First-principles data

Task: estimate the r²SCAN+rVV10 result for KTlSnSe$_2$ [No. 12].
Answer: field gradient Vzz (Sn) -16.9 ×10²¹ V/m² and field gradient's asymmetry (Sn) 0.17